Within r²SCAN, Cs2SnH2Br4 [C2/m] is found to have a net magnetic moment of 0.00 μB per formula unit.

NiNO2F6 [Cmmm] was studied in rev-vdW-DF2 (remark: another spin order may be lower), where its net magnetic moment equals 1.00 μB per formula unit.

Within TM, VCuCd2 [P4/mmm] is found to have a net magnetic moment of 0.00 μB per formula unit.

Within r2SCAN+rVV10, Sr2Au2Bi [Cmmm] is found to have a net magnetic moment of 0.00 μB per formula unit.

beta-PbO [Pbcm] was studied in HSE06+D3, where its net magnetic moment equals 0.00 μB per formula unit.

K4Pt [P4/mcc] was studied in r2SCAN+rVV10, where its net magnetic moment equals 0.00 μB per formula unit.

Within r²SCAN, UHf3C4 [Pmmm] is found to have a net magnetic moment of 0.00 μB per formula unit.

Within r2SCAN+rVV10, Al2SnO5 [P2_1/c] is found to have a net magnetic moment of 0.00 μB per formula unit.

Within r2SCAN+rVV10, TlEu6Ag3Te14 [P6_3/mcm] (remark: the magnetic order is undecided) is found to have a net magnetic moment of 0.00 μB per formula unit.

Within HSE06, La4Ge3 [I-43d] is found to have a net magnetic moment of 0.00 μB per formula unit.

Na4CuO3 [Cc] was studied in LDA, where its net magnetic moment equals 1.00 μB per formula unit.

Ca2Pd2Ag [Immm] was studied in r²SCAN, where its net magnetic moment equals 0.00 μB per formula unit.

Within r²SCAN, Cr4Al5 [I4/mmm] (remark: another spin order may be lower) is found to have a net magnetic moment of 11.57 μB per formula unit.

Within r²SCAN, Ca2NiIr3 [R-3m] (remark: the magnetic order is undecided) is found to have a net magnetic moment of 0.60 μB per formula unit.

Cu4TeSe5 [Pmmn] was studied in r²SCAN, where its net magnetic moment equals 0.00 μB per formula unit.

Ni16Si7PoO32 [P-43m] was studied in B3LYP, where its net magnetic moment equals 0.00 μB per formula unit.